Calculated properties

Formula, Symmetry, Case, Method, Average nearest-neighbor distance ⟨d_NN⟩ [angstrom], Smallest first-neighbour distance of tellurium [angstrom], Maximum first-shell Te–neighbour separation r_max [angstrom]
Ni2Te, Cmcm, "+1.5% biaxial strain in the (010) plane, other dimensions held", r2SCAN+rVV10, 2.460, 2.460, 2.481